Simulation summary

Calculations on monoclinic SbAs3Se6 (P21/m, #11) with r2SCAN+rVV10 yield an energy of formation of -0.1 eV per atom.